DFT results

| Compound | Symmetry | System | Method | Result |
|---|---|---|---|---|
| CdPb₄S₅ | #139 | uniaxial strain ε = -1% along [100] | GW (G0W0 from HSE06) | theoretical bandgap 1.3 eV |
| Mn(O2)F4 | P-1 | - | r2SCAN+rVV10 | saturation magnetisation μ_0M_s 0.66 T; electron spin polarisation at εF 100 % |
| Cd₂ZrF₈·6H₂O | #15 | - | r2SCAN+rVV10 | upper limit of the phonon spectrum 3486 cm^-1; highest Γ-point LO phonon wavenumber 3486 cm^-1; average phonon frequency ⟨ω⟩ 886 cm^-1; TD derived from the average phonon frequency 1699 K; largest gap in the vibrational density of states (VDOS) 1587 cm^-1; E_ZPE 164.7 meV/atom |
| monazite-type AmPO₄ | - | - | r2SCAN | saturation magnetisation μ_0M_s 0.95 T |
| La₄MgAgZn₂ | #166 | - | r2SCAN | perceptual lightness L* 82; CIE 1976 a* coordinate -2; colour coordinate b* 1; CIELAB chroma 3 |
| Co₄Ir₅ | #71 | - | r2SCAN + SOC | local orbital moment on Co for spin quantisation along the c axis 0.080 μB |
| PbBi₂F₈ | #12 | - | r2SCAN | occupation n_6p per Bi atom 0.9; DOS-weighted average of E − E_VBM over occupied Bi 6p states -4.15 eV; occupation n_2p per F atom 5.6; DOS-weighted average of E − E_VBM over occupied F 2p states -2.76 eV |
| nickel trifluoride (NiF₃) | #148 | (11-20) face, 4.8 Å thick film | MS0 | maximum spin magnetic moment on a single atom 0.959 μB |
| Rb₂MnS₃ | #64 | - | r2SCAN+rVV10 | T_ord (mean field) 1310 K; Curie-Weiss temperature θCW 1310 K; spin-wave bandwidth 451 meV |
| VRuIrGa | #216 | at 4.5 gigapascals | r2SCAN | magnetic moment 0.3 Bohr magnetons per atom |
| Ni₁₅O₁₆ | #2 | - | r2SCAN | mass per unit volume 6.66 g/cm3; E_hull (compound itself excluded from the hull) 34 meV/atom; cohesive energy (E_coh) 4.85 eV/atom; N(EF) 0.35 per eV per atom |
| RbCrP₂Se₃S₄ | #5 | - | r2SCAN+rVV10 shifted to the HSE06 gap | E_onset (direct absorption, α = 1/μm) 2.82 eV; theoretical absorption threshold measured from the band-gap energy 0.04 eV; E_onset (direct absorption, α = 10/μm) 3.15 eV; linear absorption coefficient (direct transitions, 589 nm) 0.00 per μm; theoretical maximum power conversion efficiency of a 0.5 μm thick solar cell from direct absorption 6.6 % |